Computed values

compound & symmetry & functional & remark & result \\
\hline
Fe$_4$Ni & R-3m & r2SCAN+rVV10 & - & cell volume V (hexagonal axes, 15 atoms) 172.8 Å³; volume per atom 11.52 Å³ \\
KRb4AuO2Te & P4/mmm & OFR2 & - & cell volume V 289.9 Å³; number of formula units Z 1 \\
PbS$_2$ & P6$_3$mc & DFT-LDA & doubtful: it relaxed to a cell whose proportions differ from the given one's by over 8% & cell volume V (6 atoms) 133.9 Å³ \\
TiPdGe & F-43m & PET-OMat-S (machine-learned potential) & - & cell volume V 211.6 Å³; number of atoms in the cell 12 \\